CrSiTe3 (chromium silicon tritelluride) (R-3, rhombohedral) | WC | net magnetisation per formula unit: 3.0 μB
PaSc2Zr4Ir3 (P4/mbm, tetragonal) | r2SCAN meta-GGA | total spin moment: 0.00 μB per formula unit